{"formula": "Cs₂ZrIBr₅", "sg": "I4mm", "xc": "r2SCAN+rVV10", "bulk elastic modulus [GPa]": 15}
{"formula": "NbIrCuAl", "sg": "F4̄3m", "xc": "r²SCAN", "G [GPa]": 38.8, "E-modulus [GPa]": 110, "Poisson's coefficient ν": 0.41, "crystallographic density Dx [g/cm³]": 10.7, "bulk modulus [GPa]": 213, "universal elastic anisotropy index": 9.8}
{"formula": "BaY₂Te₄", "sg": "Pnma", "xc": "r2SCAN+rVV10", "ΔEf [eV per atom]": -1.85}
{"formula": "Y4BiSe2", "sg": "Cmcm", "xc": "r2SCAN+rVV10", "DOS at EF [per eV per atom]": 0.45}
{"formula": "CaNi₄Ag", "sg": "F4̄3m", "xc": "r²SCAN", "unscreened free-carrier plasma energy ħω_p [eV]": 3.49, "position of the lowest plasmon resonance [eV]": 8.55, "plasmonic FOM (−Re ε/Im ε) at 633 nm": 0.25, "total solar absorptance of an opaque surface [%]": 37, "luminous transmittance of a 10 nm thick film [%]": 23, "mean imaginary dielectric constant ε₂ due to interband transitions at wavelengths of 800 to 2500 nm": 46}
{"formula": "CaAs₂S₄", "sg": "P1", "xc": "r²SCAN", "remark": "signs depend on the cell's orientation", "second-harmonic generation coefficient d11 [pm/V]": -153, "second-harmonic generation coefficient d33 [pm/V]": 46.4, "second-harmonic generation coefficient d31 [pm/V]": 26.4, "second-harmonic generation coefficient d22 [pm/V]": -18.2, "second-harmonic generation coefficient d13 [pm/V]": 17.6, "second-harmonic generation coefficient d23 [pm/V]": -6.71}
{"formula": "cubic GaSb (110) covered by orthorhombic Ta₅B₆ (010)", "xc": "r2SCAN+rVV10", "shortest distance across the interface [angstrom]": 2.04}
{"formula": "Mg₃Rh₄Si", "sg": "I4/mmm", "xc": "r²SCAN", "mean atomic volume [Å³ per atom]": 13.9}
{"formula": "NaHgAsO₄", "sg": "Cmcm", "xc": "HSE06", "computed bandgap energy [eV]": 2.95}
{"formula": "silver bismuth tungstate", "sg": "C2/m", "xc": "r2SCAN shifted to the HSE06 gap + spin-orbit coupling", "refractive index nb at 589 nm": 2.33, "refractive index (589 nm, 25° from c)": 2.34, "index of refraction at 13° to the a-axis for a wavelength of 589 nm": 2.46}
{"formula": "WPt₂Si₃", "sg": "Pmc2₁", "xc": "r²SCAN", "minimum Pt–Si interatomic distance [angstrom]": 2.39, "minimum W–Si interatomic distance [angstrom]": 2.54}
{"formula": "Ba₂RhPtGa₆", "sg": "R3̄m", "xc": "r²SCAN", "unscreened free-carrier plasma energy ħω_p [eV]": 2.39, "smallest principal Drude plasma energy ħω_p [eV]": 2.28, "position of the lowest plasmon resonance [eV]": 11.94, "total solar absorptance of an opaque surface [%]": 44, "luminous transmittance of a 10 nm thick film [%]": 21, "width of the photon-energy range with hyperbolic dispersion [eV]": 0.00}
{"formula": "Ca₄Ni₄Si₃", "sg": "Cmcm", "xc": "r²SCAN", "absorption cross section per unit volume of a small sphere in water from 400 to 700 nm [μm²/μm³]": 26, "absorption cross section per unit volume of a small sphere in water from 700 to 1350 nm [μm²/μm³]": 5.9}
{"formula": "Sr3InP3", "sg": "Pnma", "xc": "r2SCAN+rVV10", "VB1–VB2 splitting [eV]": 0.01}
{"formula": "ordered Cs₂Se₀.₅S₂.₅", "sg": "Cm", "xc": "PBEsol", "remark": "doubtful", "one-third of the trace of the high-frequency dielectric tensor": 4.429, "polarization-averaged long-wavelength refractive index": 2.105}
{"formula": "Au5NiAs", "sg": "P4/mmm", "xc": "LAK", "near-Fermi-level density of states (DOS, window half-width ≈ 0.2 eV) [states/eV per atom]": 0.521}